| Crystal | Space group | Theory | Result |
|---|---|---|---|
| MoRuCo | P63/mmc | r2SCAN-L | unit-cell volume 79.17 Å³; number of atoms in the cell 6 |
| ytterbium platinum arsenide YbPt2As2 | Fmmm | PET-OMat-S (machine-learned potential) | unit cell volume (20 atoms) 383.9 Å³ |
| NaCl-type ThN | - | AM05 | volume of the conventional unit cell 134.5 Å³; number of formula units Z 4; volume per atom 16.81 Å³ |
| intermetallic AcNi2Ga3 | Cmcm | r²SCAN | conventional cell volume (Z = 4) 415.9 Å³ |
| InS | I4/mcm | r²SCAN | volume of the conventional unit cell (Z = 8) 410.2 Å³ |
| intermetallic VTa2Nb2 | P-1 | HISS | cell volume V 85.80 Å³; number of atoms in the cell 5; volume per atom 17.16 Å³ |
| intermetallic NiCuAl | F-43m | PBE | cell volume V (Z = 4) 173.1 Å³ |
| RhNi3 | Pmmn | PBEsol | volume of the conventional unit cell (Z = 2) 90.60 Å³; volume per atom 11.33 Å³ |
| CsK3Cl8F4 | I4/mmm | HSE06 | volume of the unit cell (32 atoms) 858.3 Å³ |
| beryllium manganese fluoride BeMnF4 | Cmcm | r2SCAN+U | cell volume V (Z = 4) 256.8 Å³ |
| Ta2AlC | R3m | PET-OMat-S (machine-learned potential) | conventional cell volume (hexagonal axes, 12 atoms) 174.3 Å³; volume per atom 14.53 Å³ |
| potassium nickel selenide KNi2Se2 | I4/mmm | PET-OMat-S (machine-learned potential) | cell volume (Z = 2) 204.1 Å³ |
| KBO2 | R-3c | PET-MAD (a learned potential that was trained on r2SCAN), at its own relaxed structure and not DFT's | conventional cell volume (hexagonal axes, 72 atoms) 1022 Å³ |
| Ba3InO | Pm-3m | r²SCAN | cell volume (5 atoms) 166.9 Å³ |
| Ta2SiO7 | F222 | PBE | cell volume (40 atoms) 589.2 Å³ |
| BaCaNH | P63mc | LAK | unit cell volume (8 atoms) 159.1 Å³ |
| calcium nickel oxide Ca2Ni5O12 | P-1 | r2SCAN+U | cell volume 213.9 Å³; number of formula units Z 1 |
| intermetallic Sc4Fe | I4/m | r²SCAN | unit cell volume 210.3 Å³; number of atoms in the cell 10 |
| SiSn | Imm2 | PET-OMat-S (machine-learned potential) | volume of the unit cell 235.1 Å³; number of formula units Z 4 |
| ScRh2Al | P4/mmm | r²SCAN | unit cell volume 59.36 Å³; number of atoms in the cell 4; volume per atom 14.84 Å³ |
| Sc2Ni2SnSb | P-4m2 | r²SCAN | unit-cell volume 113.8 Å³; number of atoms in the cell 6; volume per atom 18.96 Å³ |
| RhNiCu4 | P4/mmm | PBEsol | unit cell volume 69.66 Å³; number of formula units Z 1 |
| cubic perovskite KNbO3 | - | PBEsol | cell volume (5 atoms) 64.26 Å³ |
| calcium lanthanum antimonide CaLa2Sb2 | P4/mbm | r²SCAN | unit cell volume 326.5 Å³; number of formula units Z 2; volume per atom 32.65 Å³ |